First-principles data

r2SCAN meta-GGA run on Au3Sr/a-HfO2 (remark: a learned potential made the glass) finished: work function of the metal surface exposed by separating the interface = 2.58 eV, work of separation W_sep without relaxation = 1.83 J m⁻²
r2SCAN meta-GGA run on crystalline Ag3Mo on amorphous HfO2 (remark: a learned potential made the glass) finished: work function of the metal surface exposed by separating the interface = 4.218 eV, work of separation W_sep without relaxation = 1.251 J m⁻²
r2SCAN meta-GGA run on AuTc on amorphous HfSiO4 (remark: a learned potential made the glass) finished: work function of the metal surface exposed by separating the interface = 4.72 eV, work of separation W_sep without relaxation = 0.467 J m⁻²
r2SCAN meta-GGA run on TlV/a-HfO2 (remark: a learned potential made the glass) finished: work function of the metal surface exposed by separating the interface = 3.69 eV, work of separation W_sep without relaxation = 0.576 J m⁻²
r2SCAN meta-GGA run on Nb3Pb/a-Al2O3 (remark: a learned potential made the glass) finished: work function of the metal surface exposed by separating the interface = 4.191 eV, work of separation W_sep without relaxation = 0.800 J m⁻²
r2SCAN meta-GGA run on largely disordered IrLa/a-HfSiO4, with 2 O/nm² at the interface (remark: a learned potential made the glass) finished: work function of the metal surface exposed by separating the interface = 2.571 eV, work of separation W_sep without relaxation = 2.686 J m⁻²
r2SCAN meta-GGA run on crystalline OsV/a-Al2O3, with 7 O/nm² at the interface (remark: a learned potential made the glass) finished: work function of the metal surface exposed by separating the interface = 4.937 eV, work of separation W_sep without relaxation = 1.918 J m⁻²
r2SCAN meta-GGA run on crystalline MoZrC2/a-ZrO2, with 4.5 O/nm² at the interface (remark: a learned potential made the glass) finished: work function of the metal surface exposed by separating the interface = 5.066 eV
r2SCAN meta-GGA run on Ru3Mn on amorphous HfO2 (remark: a learned potential made the glass) finished: work function of the metal surface exposed by separating the interface = 4.523 eV, work of separation W_sep without relaxation = 2.193 J m⁻²
r2SCAN meta-GGA run on largely disordered PdY/a-ZrO2 (remark: a learned potential made the glass) finished: work function of the metal surface exposed by separating the interface = 3.009 eV, work of separation W_sep without relaxation = 4.055 J m⁻²
r2SCAN meta-GGA run on crystalline W3Ir on amorphous HfO2 with 7 O/nm² between them (remark: a learned potential made the glass) finished: work function of the metal surface exposed by separating the interface = 5.498 eV, work of separation W_sep without relaxation = 2.027 J m⁻²
r2SCAN meta-GGA run on Ca/a-Al2O3 (remark: a learned potential made the glass) finished: work function of the metal surface exposed by separating the interface = 2.807 eV
r2SCAN meta-GGA run on crystalline Ti3ZrN4/a-Al2O3 (remark: a learned potential made the glass) finished: work function of the metal surface exposed by separating the interface = 2.520 eV, work of separation W_sep without relaxation = 1.245 J m⁻²
r2SCAN meta-GGA run on crystalline TaVN2/a-Al2O3, with 2 O/nm² at the interface (remark: a learned potential made the glass) finished: work function of the metal surface exposed by separating the interface = 4.489 eV, work of separation W_sep without relaxation = 2.928 J m⁻²
r2SCAN meta-GGA run on Ta3Sr on amorphous ZrO2 (remark: a learned potential made the glass) finished: work function of the metal surface exposed by separating the interface = 2.705 eV, work of separation W_sep without relaxation = 2.991 J m⁻²
r2SCAN meta-GGA run on crystalline Ta3HfC4/a-ZrO2, with 7 O/nm² at the interface (remark: a learned potential made the glass) finished: work function of the metal surface exposed by separating the interface = 5.562 eV